Task: estimate the r2SCAN+rVV10 result for Gd2O2ICl (P4mm).
Answer: energy above hull 25 meV/atom, cohesive energy 6.05 eV/atom, density 6.79 g/cm³ and formation energy with spin-orbit coupling -3.200 eV/atom

Q: What does r2SCAN+U give for BaPuV2O8 (C2/m)?
A: The energy above hull is 26 meV/atom and the density is 4.94 g/cm³.

Q: What does r2SCAN+rVV10 give for Sn2(SO4)3 (No. 148)?
A: The energy above hull is 24 meV/atom, the cohesive energy is 4.46 eV/atom, the density is 3.83 g/cm³ and the formation energy with spin-orbit coupling is -1.500 eV/atom.

Task: estimate the r2SCAN+rVV10 result for barium zinc neptunium sulfide (Ba2ZnNpS5) (No. 36).
Answer: energy above hull 3 meV/atom, cohesive energy 4.90 eV/atom, density 5.25 g/cm³ and formation energy with spin-orbit coupling -1.961 eV/atom